* S4 Sn1 Y2 (Fd-3m): r2SCAN cell volume (56 atoms) 1540 Å³
* Eu1 Ga1 (Cmcm): PBE cell volume (Z = 4) 217.3 Å³
* Ag1 Cu2 (I4/mmm): vdW-DF-C09 cell volume (6 atoms) 79.23 Å³
* Hg1 O4 W1 (I41/a): N12 cell volume 313.1 Å³, number of atoms in the cell 24
* InAsS2 (P-6m2): SevenNet-l3i5 (machine-learned potential) cell volume 95.46 Å³, number of atoms in the cell 4
* Al10 Ti1 W1 (P312): HSE06 cell volume (12 atoms) 187.0 Å³
* F1 Hg1 (I4/mmm): r2SCANh cell volume 147.4 Å³, number of atoms in the cell 8
* Hg2 S1 Te1 (P3m1): r2SCAN cell volume 245.9 Å³, number of formula units Z 2
* Mg6 W1 (Fm-3m): optB88-vdW cell volume (Z = 4) 615.9 Å³, volume per atom 22.00 Å³
* Se1 Te1 (P63mc): PBEsol cell volume 169.9 Å³, number of atoms in the cell 4
* Cu3 In1 Pd2 Zn4 (R-3m): r2SCAN cell volume (hexagonal axes) 419.4 Å³, number of formula units Z 3
* C8 Cr1 Ta4 W1 Zr2 (P-1): r2SCAN cell volume (Z = 1) 180.3 Å³, volume per atom 11.27 Å³
* cubic CaSiO3 perovskite (Pm-3m): SevenNet-0 (machine-learned potential) cell volume 46.85 Å³, number of atoms in the cell 5
* As1 O4 Sc1 (I41/a): r2SCAN cell volume (24 atoms) 247.8 Å³
* Si1 U3 (I4/mmm): r2SCAN-L cell volume (16 atoms) 311.1 Å³, volume per atom 19.44 Å³
* AlTe (Fm-3m): LAK cell volume 204.3 Å³, number of atoms in the cell 8
* Al8 Rh1 Ru3 (Immm): r2SCAN cell volume 330.2 Å³, number of atoms in the cell 24
* Ag2 Ge1 Se2 Te2 Zn1 (C2): PET-OMat-S (machine-learned potential) cell volume 456.7 Å³, number of formula units Z 2
* AlBiS (Cmc21): PBEsol cell volume (Z = 4) 321.4 Å³, volume per atom 26.78 Å³
* Ga1 Ge1 Sb1 Se1 (P3m1): PBEsol+D3(BJ) (remark: doubtful: it relaxed to a cell whose proportions differ from the given one's by over 8%) cell volume (Z = 1) 99.67 Å³, volume per atom 24.92 Å³
* Al2 Mg6 Sr1 (P4/mmm): r2SCAN+rVV10 cell volume (9 atoms) 217.8 Å³
* Ag1 Al1 Se2 (P-4m2): PET-OMat-S (machine-learned potential) cell volume 101.0 Å³, number of formula units Z 1
* Cd1 S4 Zn3 (I-42m): PET-OMat-S (machine-learned potential) cell volume 345.0 Å³, number of formula units Z 2
* As1 Ga2 In2 P2 Sb1 (P2): PBEsol+D3 cell volume 202.5 Å³, number of formula units Z 1, volume per atom 25.31 Å³
* Al2 B6 Ru1 (R-3m): PBE cell volume (hexagonal axes, 27 atoms) 232.4 Å³
* Mg (I4/mmm): PBEsol cell volume (2 atoms) 44.95 Å³
* Si1 Zr2 (I4/mcm): r2SCAN cell volume 232.8 Å³, number of formula units Z 4
* Ho1 O4 V1 (I41/amd): vdW-DF2 cell volume (24 atoms) 337.2 Å³, volume per atom 14.05 Å³
* Cl1 H3 O4 S1 (Pnma): r2SCAN+rVV10 cell volume (Z = 4) 433.8 Å³, volume per atom 12.05 Å³
* CuZn5S5Br (Pmc21): r2SCAN+rVV10 cell volume (24 atoms) 478.1 Å³
* Li3SbSe4 (I-42m): PET-OMat-S+D3(BJ) (machine-learned potential) cell volume 385.2 Å³, number of atoms in the cell 16
* S2 Sc2 Te1 (Immm): r2SCAN cell volume 252.0 Å³, number of atoms in the cell 10